Computed values

When a freestanding sheet of plumboselite (Pb3SeO5) (Cmc2_1) (2 monolayers) is calculated with DFT (r2SCAN), the E_vac − E_VBM is 5.55 eV.

We ran DFT (r2SCAN) on a (0001)-oriented surface of ilmenite-type ZnGeO3 (R-3) (top layer Zn, then 3 O, from the bulk band edges) and found that its E_vac − E_VBM is 6.71 eV.

When a (001)-oriented surface of matlockite-type NdOCl (top layer Cl, then Nd, from the bulk band edges) is calculated with hybrid DFT (HSE06) (remark: 4f levels left out), the E_vac − E_VBM is 8.16 eV.

We ran SCAN+rVV10 on a (100)-oriented surface of ordered In0.5Al0.5S (I4/mcm) (t_film = 3.9 Å) and found that its E_vac − E_VBM is 5.77 eV.